First-principles data

Q: What does r2SCAN with spin–orbit coupling give for Ti3Ni4Bi2Sb2 [I-42m] (remark: The undoped crystal's own electrons and holes change the coefficient by 10 μV/K or more up to 10¹⁹ per cm³ at 600 K and up to 10²⁰ at 900 K, and the second set's often at heavier doping and lower temperature too. Those values, of which some even have their sign reversed, hang on the gap, and on giving electrons and holes the same relaxation time. HSE06 gives these bands a gap of 0.63 eV)?
A: The equilibrium electron-hole pair density of the undoped crystal at 300 K is 1.4e+15 cm^-3, the equilibrium electron-hole pair density of the undoped crystal at 600 K is 9.8e+17 cm^-3 and the equilibrium electron-hole pair density of the undoped crystal at 900 K is 1.3e+19 cm^-3.